rhombohedral ScLi6Na [R-3m, rhombohedral] was studied in DFT (PBEsol), where its cell volume (hexagonal axes, 24 atoms) equals 526.7 Å³.
Within GAM, monoclinic InV8 [C2/m, monoclinic] is found to have a unit cell volume of 260.9 Å³ and a number of atoms in the cell of 18.
tetragonal Sn2InMg [P4/mmm, tetragonal] was studied in DFT (r2SCAN), where its unit cell volume equals 101.5 Å³ and its number of formula units Z equals 1.
Within DFT (r2SCAN), orthorhombic SnZn2SSe2 [Imm2, orthorhombic] is found to have a volume of the unit cell of 249.3 Å³ and a number of atoms in the cell of 12.
Within PET-MAD-S 1.6 (machine-learned potential), monoclinic AlScN2 [Cm, monoclinic] is found to have a cell volume of 99.28 Å³, a number of atoms in the cell of 8 and a volume per atom of 12.41 Å³.
cubic BN [F-43m, cubic] was studied in revPBE, where its unit cell volume equals 47.68 Å³, its number of formula units Z equals 4 and its volume per atom equals 5.960 Å³.
Within DFT (r2SCAN), tetragonal Hf2LaNaO6 [I-42m, tetragonal] is found to have a conventional cell volume (Z = 2) of 263.4 Å³.
monoclinic In2CdS4 [C2, monoclinic] was studied in DFT (r2SCAN), where its unit-cell volume equals 366.4 Å³ and its number of formula units Z equals 2.
hexagonal AgF [P63/mmc, hexagonal] was studied in DFT (r2SCAN), where its cell volume (Z = 2) equals 56.68 Å³.
Within DFT (r2SCAN), KZnScS3 [Cmcm] is found to have a conventional cell volume (24 atoms) of 543.4 Å³.
Within DFT (PBEsol), VCl3 [R-3] is found to have a cell volume (hexagonal axes) of 553.7 Å³, a number of atoms in the cell of 24 and a volume per atom of 23.07 Å³.
Within PBEsol+SOC, trigonal HfNa2As2 [P-3m1, trigonal] is found to have a volume of the unit cell (Z = 1) of 112.9 Å³ and a volume per atom of 22.58 Å³.
Within r2SCAN+rVV10, tetragonal CoVTa [P4/nbm, tetragonal] is found to have a unit cell volume of 331.8 Å³ and a number of atoms in the cell of 24.
ilmenite SnCdO3 [R-3, rhombohedral] was studied in DFT (r2SCAN), where its conventional cell volume (hexagonal axes) equals 393.3 Å³ and its number of formula units Z equals 6.
rhombohedral FeNiO3 [R3, rhombohedral] was studied in r2SCAN+U, where its cell volume V (hexagonal axes) equals 290.7 Å³ and its number of atoms in the cell equals 30.
monoclinic Ni2Pt2SiGe3 [Pm, monoclinic] was studied in DFT (PBE), where its cell volume V equals 120.8 Å³ and its number of atoms in the cell equals 8.
monoclinic RuSF2 [P21, monoclinic] was studied in r2SCAN+rVV10, where its unit cell volume (80 atoms) equals 1173 Å³.
MnSbO3 [P4mm] was studied in rev-vdW-DF2, where its cell volume V equals 61.60 Å³, its number of formula units Z equals 1 and its volume per atom equals 12.32 Å³.
tetragonal InPt2U2 [P4/mbm, tetragonal] was studied in DFT (r2SCAN), where its volume of the unit cell (Z = 2) equals 226.1 Å³.
trigonal SnHfS2Se2 [P3m1, trigonal] was studied in SevenNet-l3i5+D3(BJ) (machine-learned potential), where its unit-cell volume (6 atoms) equals 143.4 Å³ and its volume per atom equals 23.90 Å³.
Within LAK, TaGeSi [P4/mmm] is found to have a volume of the conventional unit cell of 93.78 Å³ and a number of atoms in the cell of 6.
Within DFT (r2SCAN), SrAu2Al2 [I4/mmm] is found to have a conventional cell volume of 215.0 Å³, a number of atoms in the cell of 10 and a volume per atom of 21.50 Å³.
Within DFT (r2SCAN), BiGaO3 [R3c] is found to have a unit cell volume (hexagonal axes) of 364.8 Å³ and a number of atoms in the cell of 30.
Within hybrid DFT (HSE06), inverse perovskite PbBa3O is found to have a unit-cell volume of 165.0 Å³ and a number of atoms in the cell of 5.
Within DFT (PBEsol), tetragonal CaRbCl3 [P4/mbm, tetragonal] is found to have a volume of the conventional unit cell (10 atoms) of 292.3 Å³.
Zn6TiO8 [Fm-3m] was studied in LDA+U, where its unit cell volume equals 599.3 Å³ and its number of formula units Z equals 4.
Within DFT (PBEsol), rhombohedral Al3Ga4NP6 [R3m, rhombohedral] is found to have a unit-cell volume (hexagonal axes, Z = 3) of 790.0 Å³.
Within r2SCAN+rVV10, CsLiZnSe2 [I-4m2] is found to have a conventional cell volume (10 atoms) of 252.9 Å³.
cubic AlIrTaLi [F-43m, cubic] was studied in DFT (r2SCAN), where its cell volume (Z = 4) equals 229.8 Å³ and its volume per atom equals 14.36 Å³.
Within DFT (r2SCAN), tetragonal Al2NiCo5 [I4/mmm, tetragonal] is found to have a unit-cell volume of 181.1 Å³ and a number of atoms in the cell of 16.
Within MACE-MPA-0 (machine-learned potential), hexagonal GeSb2Te4 is found to have a volume of the conventional unit cell (hexagonal axes, Z = 3) of 639.1 Å³.
Ba2MgMoO6 [Fm-3m] was studied in r2SCAN+rVV10, where its unit cell volume (40 atoms) equals 525.2 Å³ and its volume per atom equals 13.13 Å³.